First-principles data

Formula; Space group; System; Method; Cubic anharmonic force as a percentage of the harmonic force at classical thermal displacements; Four-phonon percentage of the total scattering rate of heat-carrying phonons; Percentage contribution of tunneling to thermal conductivity
InAl₂N₃; Cc, No. 9; at a temperature of 300 K; DFT (r2SCAN); 14; 2; 0.00
double perovskite Ba₂CoWO₆; -; at a temperature of 600 K; r2SCAN+U; 23; 15; 14
Sr₂TeF₂; I4/mmm, No. 139; at a temperature of 300 K; DFT (r2SCAN); 19; 11; 3
Ni2WSe4; I-42m; at 300 K; r2SCAN+rVV10; 18; 16; 2
hexagonal Mn₃Ge; P6₃/mmc, No. 194; at a temperature of 600 K; DFT (r2SCAN); 23; 21; 13
copper germanate (CuGeO₃); R-3, No. 148; at a temperature of 600 K; DFT (r2SCAN); 23; 38; 33
iron monoboride (FeB); Cmcm, No. 63; at a temperature of 600 K; DFT (r2SCAN); 20; 7; 1
ferric titanate (Fe₂TiO₅); C2/c, No. 15; at a temperature of 300 K; r2SCAN+U; 15; 11; 15